- RhTe2 in Pa-3: PBE unit cell volume (12 atoms) 278.2 Å³